{"formula": "hexagonal Mo13UP9", "sg": "P-6m2, #187", "xc": "r²SCAN", "colour CIELAB (L*)": 78, "colour CIELAB (a*)": 2, "colour CIELAB (b*)": 0.00, "colour CIELAB (C*)": 2}
{"formula": "MgV4AlC2", "sg": "P-6m2", "xc": "r²SCAN", "colour CIELAB (L*)": 76, "colour CIELAB (a*)": -1, "colour CIELAB (b*)": 3, "colour CIELAB (C*)": 3}
{"formula": "trigonal Co2MgYGe2", "sg": "P-3m1, #164", "xc": "r²SCAN", "colour CIELAB (L*)": 72, "colour CIELAB (a*)": 1, "colour CIELAB (b*)": 8, "colour CIELAB (C*)": 8}
{"formula": "hexagonal Zn6Pd3La2", "sg": "P-62m, #189", "xc": "r²SCAN", "colour CIELAB (L*)": 84, "colour CIELAB (a*)": -1, "colour CIELAB (b*)": 6, "colour CIELAB (C*)": 6}
{"formula": "cubic Al20V2Pr", "sg": "Fd-3m, #227", "xc": "r²SCAN", "colour CIELAB (L*)": 85, "colour CIELAB (a*)": -1, "colour CIELAB (b*)": 3, "colour CIELAB (C*)": 3}
{"formula": "CaCo2SiC", "sg": "Cmcm", "xc": "r²SCAN", "colour CIELAB (L*)": 77, "colour CIELAB (a*)": -3, "colour CIELAB (b*)": 3, "colour CIELAB (C*)": 4}
{"formula": "cubic Rh4Sr3As4", "sg": "I-43m, #217", "xc": "r²SCAN", "colour CIELAB (L*)": 73, "colour CIELAB (a*)": 2, "colour CIELAB (b*)": 6, "colour CIELAB (C*)": 6}
{"formula": "trigonal In2Se", "sg": "P-3m1, #164", "xc": "r²SCAN+rVV10", "colour CIELAB (L*)": 82, "colour CIELAB (a*)": -7, "colour CIELAB (b*)": 0.00, "colour CIELAB (C*)": 7}
{"formula": "monoclinic Sc6C2NS2", "sg": "C2/m, #12", "xc": "r²SCAN", "colour CIELAB (L*)": 66, "colour CIELAB (a*)": -5, "colour CIELAB (b*)": 4, "colour CIELAB (C*)": 6}
{"formula": "La3Ni2Rh2Ge4", "sg": "Immm", "xc": "r²SCAN", "colour CIELAB (L*)": 73, "colour CIELAB (a*)": 2, "colour CIELAB (b*)": -3, "colour CIELAB (C*)": 3}
{"formula": "monoclinic Zn4Mg2Ba3", "sg": "C2/m, #12", "xc": "r²SCAN", "colour CIELAB (L*)": 78, "colour CIELAB (a*)": 9, "colour CIELAB (b*)": 3, "colour CIELAB (C*)": 9}
{"formula": "η-Cu3Ti3O", "xc": "r²SCAN", "colour CIELAB (L*)": 77, "colour CIELAB (a*)": 0.00, "colour CIELAB (b*)": 2, "colour CIELAB (C*)": 2}